Compound & Symmetry & Case & Method & Vacancy-induced change in total magnetic moment [Bohr magnetons] \\
\hline
tetragonal CuGa$_{3}$As$_{2}$Te$_{2}$ & No. 115 & Va$_{Te}^{0}$ & r2SCAN+rVV10 & 0.36 \\
hexagonal BaPtZn & No. 194 & Va$_{Ba}^{0}$ & r2SCAN meta-GGA & 0.00 \\
NiO$_{6}$TeTi & P$\bar{3}$1c & neutral missing O atom & r2SCAN+U & 0.00 \\
ZnSn3Nb2O9 & Cm & neutral O vacancy & r2SCAN meta-GGA & 0.00 \\
tetragonal MgCoHfO$_{4}$ & No. 91 & Va$_{O}^{0}$ & r2SCAN+U & 0.00 \\
monoclinic ordered Sr$_{0.8}$Ca$_{0.2}$O & No. 12 & Va$_{O}^{0}$ & r2SCAN meta-GGA & 0.00 \\
Ge3Si & P-4m2 & neutral Si vacancy & r2SCAN meta-GGA & 0.00 \\
monoclinic SrRu$_{3}$O$_{9}$ & No. 11 & Va$_{O}^{0}$ & r2SCAN meta-GGA & 0.00 \\
CaSc4O6 & Cmcm & neutral O vacancy & r2SCAN meta-GGA & 0.00 \\
trigonal Gd$_{25}$Rh$_{53}$ & No. 164 & Va$_{Rh}^{0}$ & r2SCAN meta-GGA & -0.14 \\
LiCu2TaTe4 & P-42m & neutral Te vacancy & r2SCAN+rVV10 & 0.00 \\
monoclinic Hf$_{2}$Co$_{3}$Ni$_{4}$ & No. 12 & Va$_{Co}^{0}$ & r2SCAN meta-GGA & 0.87 \\
orthorhombic HfPtZn & No. 63 & Va$_{Zn}^{0}$ & r2SCAN meta-GGA & 0.00 \\
orthorhombic Sr$_{3}$Cu$_{4}$Ag$_{4}$ & No. 71 & Va$_{Sr}^{0}$ & r2SCAN meta-GGA & 0.00 \\
orthorhombic V$_{3}$GaN & No. 63 & Va$_{N}^{0}$ & r2SCAN meta-GGA & 0.00 \\
rhombohedral Li$_{6}$MgHf$_{2}$Zr$_{2}$N$_{8}$ & No. 166 & Va$_{N}^{0}$ & r2SCAN meta-GGA & 0.00 \\